First-principles data

r2SCAN predicts that Pb3Si (R3m) has a unit cell volume (hexagonal axes) of 428.8 Å³ and a number of formula units Z of 3.